Ni<sub>2</sub>Pd<sub>2</sub>PtFe<sub>3</sub> (space group Amm2) ((010) biaxial strain, ε = -0.5%) was studied in DFT-PBEsol, where its density of states within about 0.2 eV of the Fermi level equals 0.802 states/eV per atom, its spin polarisation near the Fermi level equals -60.70 % and its largest spin moment on one atom equals 2.970 μB.
Na2CrCl2F2 (space group P-1) was studied in r2SCAN+U, where its net magnetic moment equals 0.0 μB per atom.